DFT results

Formula  Symmetry  Theory  Result
NiHo2BaO5  Immm  PBEsol, harmonic  highest phonon frequency calculated with PBEsol 784 1/cm; GGA-PBEsol frequency of the leading phonon instability (negative, 0 if absent) 0 1/cm; minimum PBEsol ω_opt at Γ (< 0 if imaginary) 47 1/cm
AuNa2P  Cmcm  PBEsol, harmonic  highest phonon frequency calculated with PBEsol 346 1/cm; GGA-PBEsol frequency of the leading phonon instability (negative, 0 if absent) 0 1/cm; lowest ω_opt(Γ) (PBEsol, negative if imaginary) 54 1/cm; phonon band centre of the Na sublattice (DFT-PBEsol) 141 1/cm; 1D u_rms (Na, 298 K, PBEsol) 0.163 Å